Simulation summary

monoclinic HoErNCl₃ (space group C2/m, No. 12) by r2SCAN+rVV10 shifted to the HSE06 gap -> long-wavelength limit of the optical refractive index n_∞ 1.99, ε_inf 3.98, n(589 nm) 2.04, double refraction at long wavelengths 0.056, birefringence at 589 nm 0.063, Abbe coefficient 29
trigonal BaVSbO₆ (space group P3̄1c, No. 163) by r2SCAN shifted to the HSE06 gap -> long-wavelength limit of the optical refractive index n_∞ 2.07, ε_inf 4.27, n(589 nm) 2.16, double refraction at long wavelengths 0.094, birefringence at 589 nm 0.112, Abbe coefficient 15
tetragonal Ba₂YO₃F (space group P4/nmm, No. 129) by r2SCAN shifted to the HSE06 gap -> long-wavelength limit of the optical refractive index n_∞ 1.83, ε_inf 3.34, n(589 nm) 1.86, double refraction at long wavelengths 0.020, birefringence at 589 nm 0.020, Abbe coefficient 41
rhombohedral Ta₂Ru₃Ge₂ (space group R3m, No. 160) by r2SCAN shifted to the HSE06 gap -> long-wavelength limit of the optical refractive index n_∞ 4.62, ε_inf 21.3, n(589 nm) 6.46, double refraction at long wavelengths 0.098, birefringence at 589 nm 0.347, photon energy at which the direct absorption coefficient reaches 1 μm⁻¹ 1.80 eV
monoclinic LiPb₂Br₄Cl (space group C2/m, No. 12) by r2SCAN+rVV10 shifted to the HSE06 gap -> long-wavelength limit of the optical refractive index n_∞ 2.26, ε_inf 5.12, n(589 nm) 2.37, double refraction at long wavelengths 0.044, birefringence at 589 nm 0.050, Abbe coefficient 17
KGa2VO6 (space group C2/c) by r2SCAN shifted to the HSE06 gap -> long-wavelength limit of the optical refractive index n_∞ 1.82, ε_inf 3.33, n(589 nm) 1.87, double refraction at long wavelengths 0.014, birefringence at 589 nm 0.012, Abbe coefficient 28
triclinic YPSe₄ (space group P1̄, No. 2) by r2SCAN+rVV10 shifted to the HSE06 gap -> long-wavelength limit of the optical refractive index n_∞ 2.53, ε_inf 6.40, n(589 nm) 2.76, double refraction at long wavelengths 0.202, birefringence at 589 nm 0.250, photon energy at which the direct absorption coefficient reaches 1 μm⁻¹ 2.45 eV
monoclinic Bi₂Mo₃O₁₂ (dibismuth trimolybdenum dodecaoxide) (space group C2/c, No. 15) by r2SCAN shifted to the HSE06 gap + spin-orbit coupling -> long-wavelength limit of the optical refractive index n_∞ 2.32, ε_inf 5.37, n(589 nm) 2.43, double refraction at long wavelengths 0.137, birefringence at 589 nm 0.169, Abbe coefficient 15
orthorhombic Na₂SiAs₂ (space group Ibam, No. 72) by r2SCAN shifted to the HSE06 gap -> long-wavelength limit of the optical refractive index n_∞ 2.68, ε_inf 7.20, n(589 nm) 3.24, double refraction at long wavelengths 0.386, birefringence at 589 nm 0.543, photon energy at which the direct absorption coefficient reaches 1 μm⁻¹ 2.02 eV
rhombohedral Ca₃TeO₆ (calcium orthotellurate) (space group R3̄, No. 148) by r2SCAN shifted to the HSE06 gap -> long-wavelength limit of the optical refractive index n_∞ 1.77, ε_inf 3.13, n(589 nm) 1.79, double refraction at long wavelengths 0.012, birefringence at 589 nm 0.013, Abbe coefficient 49
monoclinic Tl₂PbPu₃O₁₂ (space group C2, No. 5) by r2SCAN shifted to the HSE06 gap -> long-wavelength limit of the optical refractive index n_∞ 2.32, ε_inf 5.39, n(589 nm) 2.51, double refraction at long wavelengths 0.075, birefringence at 589 nm 0.158, photon energy at which the direct absorption coefficient reaches 1 μm⁻¹ 2.49 eV
rhombohedral CsPoF₆ (space group R3̄m, No. 166) by r2SCAN shifted to the HSE06 gap -> long-wavelength limit of the optical refractive index n_∞ 1.55, ε_inf 2.41, n(589 nm) 1.58, double refraction at long wavelengths 0.012
monoclinic RaC₂O₄·H₂O (space group C2/m, No. 12) by r2SCAN shifted to the HSE06 gap -> long-wavelength limit of the optical refractive index n_∞ 1.63, ε_inf 2.67, n(589 nm) 1.65, double refraction at long wavelengths 0.252, birefringence at 589 nm 0.268, Abbe coefficient 56
Ga2VCl8 (space group C2/c) by r2SCAN+U+rVV10 shifted to the HSE06 gap -> long-wavelength limit of the optical refractive index n_∞ 1.78, ε_inf 3.15, n(589 nm) 1.81, double refraction at long wavelengths 0.045, birefringence at 589 nm 0.051, Abbe coefficient 37
rhombohedral Li₃Sc₃ZrSe₈ (space group R3̄m, No. 166) by r2SCAN shifted to the HSE06 gap -> long-wavelength limit of the optical refractive index n_∞ 2.73, ε_inf 7.46, n(589 nm) 3.15, double refraction at long wavelengths 0.274, birefringence at 589 nm 0.527, photon energy at which the direct absorption coefficient reaches 1 μm⁻¹ 1.89 eV
Cs5HI4 (space group I4) by r2SCAN+rVV10 shifted to the HSE06 gap -> long-wavelength limit of the optical refractive index n_∞ 1.69, ε_inf 2.86, n(589 nm) 1.73, double refraction at long wavelengths 0.001, birefringence at 589 nm 0.002, Abbe coefficient 25